Within r2SCAN+rVV10 for the defects, against the other code's G0W0 band edges, kesterite SnZnAg2Te4 is found to have a p-type pinning energy E_pin(p) − E_VBM(G₀W₀) of 0.31 eV and an n-type Fermi-level limit below the G₀W₀ conduction band edge of -0.08 eV.